Computed values

Formula; Symmetry; Functional; Volume [Å³/atom]
tetragonal YCuOSe; P4/nmm; r2SCAN+rVV10; 16.1
cubic CsSrH₃; Pm3̄m; r2SCAN; 23.0
spinel AgInCr₄S₈; -; r2SCAN; 19.2
tetragonal Li₃Si₂; I4₁/amd; r2SCAN; 15.9